| Formula | Space group | Case | Functional | Remark | Result |
|---|---|---|---|---|---|
| YbMn2Ge2 | I4/mmm | -1.6% biaxial strain in the (001) plane | PET-OMat-S (machine-learned potential) | not the ground state | strain energy 5.566 meV per atom; mean biaxial stress (tension positive) -3.485 GPa |
| V2Pd3 | I4/mmm | +1.5% uniaxial strain along [110] | MEAM (force field) | - | strain energy 1.059 meV per atom; uniaxial stress (tension positive) 1.575 GPa |
| hexagonal AlMo2N | P6_3/mmc | under biaxial strain of +1% in the (11-20) plane | PET-OMat-S (machine-learned potential) | - | strain energy 2.285 meV per atom; mean biaxial stress (tension positive) 3.044 GPa |
| tetragonal CsCl2 | I4/mmm | uniaxially strained by -0.5% along [100] | optB88-vdW | - | strain energy 0.041 meV per atom; uniaxial stress (tension positive) -0.068 GPa |
| monoclinic Pb2Sn2S2TeSe | Pm | uniaxially strained by -1.2% along [100] | rVV10 | - | strain energy 0.308 meV per atom; uniaxial stress (tension positive) -0.277 GPa |
| ZrSSe | P21/m | -0.75% biaxial strain in the (100) plane | optPBE-vdW | - | strain energy 1.287 meV per atom; mean biaxial stress (tension positive) -1.026 GPa |
| ZrGeO4 | I41/a | +0.75% biaxial strain in the (001) plane | PET-MAD-S 1.6 (machine-learned potential) | - | strain energy 1.688 meV per atom; mean biaxial stress (tension positive) 3.410 GPa |
| Ga5Al3TeSe7 | P3m1 | -0.75% biaxial strain in the (0001) plane | rVV10 | - | strain energy 0.947 meV per atom; mean biaxial stress (tension positive) -0.777 GPa |
| trigonal GaIn2AsSb2 | P3m1 | under biaxial strain of +0.75% in the (0001) plane | DFT-PBEsol | - | strain energy 1.022 meV per atom; mean biaxial stress (tension positive) 0.722 GPa |
| hexagonal ZnTe | P6_422 | (10-10)-plane biaxial strain: -3%, cell clamped out of plane | MACE-MPA-0 (machine-learned potential) | - | strain energy 20.63 meV per atom; mean biaxial stress (tension positive) -4.437 GPa |
| monoclinic SnAl2ZnN4 | Pm | under biaxial strain of +2% in the (001) plane | DFT-PBEsol | - | strain energy 9.334 meV per atom; mean biaxial stress (tension positive) 6.526 GPa |
| β-HgS | F-43m | -0.75% biaxial strain in the (001) plane | DFT-HSE06 | doubtful: the k-mesh, or the interpolation on it, may be too coarse | strain energy 0.968 meV per atom; mean biaxial stress (tension positive) -0.454 GPa |
| monoclinic HgAg2SiSe3Te | Cm | under biaxial strain of -0.75% in the (010) plane | DFT-r2SCAN | - | strain energy 0.701 meV per atom; mean biaxial stress (tension positive) -0.531 GPa |
| monoclinic NiV4 | C2/m | under biaxial strain of -1.5% in the (001) plane | PET-OMat-S (machine-learned potential) | - | strain energy 3.610 meV per atom; mean biaxial stress (tension positive) -2.959 GPa |
| tetragonal Al3Fe4Mn | P4/mmm | uniaxially strained by -2% along [001] | DFT (LDA) | doubtful | strain energy 3.185 meV per atom; uniaxial stress (tension positive) -4.853 GPa |
| monoclinic Al4BaO7 | C2/c | uniaxially strained by +1.2% along [001] | rigid-ion Morse (force field) | - | strain energy 0.669 meV per atom; uniaxial stress (tension positive) 1.374 GPa |
| N2O | Pnma | +1.12% shear strain between [001] and [100] | rev-vdW-DF2 | - | strain energy 0.022 meV per atom; shear stress component 0.045 GPa |
| trigonal Ge2Si | P3m1 | under biaxial strain of -0.75% in the (0001) plane | DFT-PBEsol | - | strain energy 1.453 meV per atom; mean biaxial stress (tension positive) -1.436 GPa |
| NiTi | P-3 | -1% biaxial strain in the (0001) plane | MEAM (force field) | - | strain energy 2.047 meV per atom; mean biaxial stress (tension positive) -2.414 GPa |
| monoclinic Cu5NiCo4 | Cm | (100)-plane biaxial strain: +2.4%, cell clamped out of plane | PET-OMat-S (machine-learned potential) | - | strain energy 14.29 meV per atom; mean biaxial stress (tension positive) 7.963 GPa |
| In6NP4As | R3 | -1% biaxial strain in the (0001) plane | DFT-PBEsol | - | strain energy 2.174 meV per atom; mean biaxial stress (tension positive) -1.484 GPa |
| LuBiO4 | P21/c | +1% uniaxial strain along [001], other dimensions held | DFT-r2SCAN | - | strain energy 0.873 meV per atom; uniaxial stress (tension positive) 2.150 GPa |
| rhombohedral In2Zn2MgO6 | R3m | under biaxial strain of -2% in the (11-20) plane | DFT-r2SCAN | - | strain energy 5.629 meV per atom; mean biaxial stress (tension positive) -3.476 GPa |
| monoclinic CaSrBa2O4 | P2/m | under +5.4% shear between [100] and [010] | DFT-r2SCAN | - | strain energy 7.301 meV per atom; shear stress component 2.371 GPa |
| rhombohedral SnPb3Se3Te | R3m | (0001)-plane biaxial strain: -3%, cell clamped out of plane | GFN1-xTB (tight binding) | - | strain energy 31.50 meV per atom; mean biaxial stress (tension positive) -6.764 GPa |
| TaP | I41md | -0.8% biaxial strain in the (001) plane | DFT-PBEsol | - | strain energy 2.659 meV per atom; mean biaxial stress (tension positive) -3.288 GPa |
| monoclinic As2Se3 | C2/m | uniaxially strained by -1% along [010] | rev-vdW-DF2 | - | strain energy 0.663 meV per atom; uniaxial stress (tension positive) -0.868 GPa |
| high quartz (SiO2) | - | uniaxially strained by -2.4% along [0001] | DFT-r2SCAN | - | strain energy 2.546 meV per atom; uniaxial stress (tension positive) -2.414 GPa |
| triclinic OsSi4P4 | P1 | uniaxially strained by -1.5% along [010] | DFT-r2SCAN | - | strain energy 2.778 meV per atom; uniaxial stress (tension positive) -3.517 GPa |
| zinc-blende SiGe | F-43m | +2.4% uniaxial strain along [001] | Tersoff (force field) | - | strain energy 4.139 meV per atom; uniaxial stress (tension positive) 2.621 GPa |
| CdHg3S4 | R3m | +0.8% uniaxial strain along [1-100] | DFT-PBEsol | - | strain energy 0.208 meV per atom; uniaxial stress (tension positive) 0.368 GPa |
| monoclinic Ge7Si | Cm | uniaxially strained by +1.5% along [100] | DFT (LDA) | - | strain energy 2.143 meV per atom; uniaxial stress (tension positive) 2.078 GPa |